Computed values

PBEsol predicts that WPt₄ in I4/m has a unit cell volume of 150.1 Å³, a number of atoms in the cell of 10 and a volume per atom of 15.01 Å³.